δ′-NbN (space group P63/mmc)
functional: PET-OMat-S (machine-learned potential)
volume of the conventional unit cell (4 atoms): 43.73 Å³

Al11Zn10Cu2Pd24Ta (space group P-3m1)
functional: r²SCAN
volume of the conventional unit cell: 676.3 Å³
number of formula units Z: 1